CuAuCl2 (C2/c, no. 15) | optB86b-vdW | formation energy from the elements -0.4 eV/atom
ordered W0.25Mo0.75Se0.25Te1.75 (P3m1, no. 156) | rVV10 | formation energy from the elements -0.2 eV/atom
HfRu7B (Pmma) | r2SCAN meta-GGA | formation energy from the elements 0.0 eV/atom
BeSn(PO4)2 (P-4, no. 81) | r2SCAN+rVV10 | formation energy from the elements -2.3 eV/atom
Cs3TlBr4 (Pmm2, no. 25) | r2SCAN+rVV10 | formation energy from the elements -1.8 eV/atom
Sr2PdPtP2 (Imm2) | r2SCAN meta-GGA | formation energy from the elements -1.2 eV/atom
KIF6 (potassium hexafluoroiodate) (R-3m, no. 166) | vdW-DF3-opt2 | formation energy from the elements -2.0 eV/atom
ordered AgI0.5Br0.5 (R-3m, no. 166) | r2SCAN+rVV10 | formation energy from the elements -0.3 eV/atom
Ni2CuAuSn4 (P-3m1, no. 164) | DFT (PBEsol) | formation energy from the elements -0.2 eV/atom
RbTl4F5 (R3) | PBE0 | formation energy from the elements -1.9 eV/atom
RbSrBeF5 (P3m1, no. 156) | r2SCAN meta-GGA | formation energy from the elements -3.6 eV/atom
RbAu5P2 (R3m) | r2SCAN meta-GGA | formation energy from the elements -0.1 eV/atom